DFT results

formula, symmetry, method, real dielectric function ε_1(633 nm), ε_2 at 633 nm
ZnNi3YB, "P6/mmm, no. 191", r2SCAN, -8.0, 15
MnMoVTi, "F-43m, no. 216", r2SCAN, 4.0, 25
Hf2Ta2AlC3, P63/mmc, r2SCAN, 3.7, 24
Pd7Mg3P2, "Cmmm, no. 65", r2SCAN, -9.2, 19
Fe2PaB6, "Immm, no. 71", r2SCAN, 5.6, 26
In3Pd2RhY3, "P-62m, no. 189", r2SCAN, 0.29, 13
InTaRu2, "P4/mmm, no. 123", r2SCAN, 22, 22
Zn2Ag6Ba, "P4/mmm, no. 123", r2SCAN, -19, 10
Lu5Ir2, C2/c, r2SCAN, 1.3, 15
SnZnIrNi, "F-43m, no. 216", r2SCAN, -1.9, 12
La4Bi2Te, I-42d, r²SCAN+rVV10, 2.8, 4.9
Mg2Pd5Au, I4/mmm, r2SCAN, -4.8, 18
Ni4BaSi12, "Im-3, no. 204", r2SCAN, -2.3, 26
In8AuLa2, "P4/mmm, no. 123", r2SCAN, -16, 25
RuHo2B6, "Pbam, no. 55", r2SCAN, 14, 18
Pd8TaMg2, "C2/m, no. 12", r2SCAN, 0.93, 28